{"formula": "ScCdGa intermetallic", "sg": "P-6m2", "xc": "DFT (r2SCAN)", "unit cell volume [Å³]": 58.67, "number of formula units Z": 1}
{"formula": "aluminum indium gallium arsenide (AlInGaAs3)", "sg": "P1", "xc": "DFT (PBEsol)", "unit cell volume (Z = 2) [Å³]": 293.3}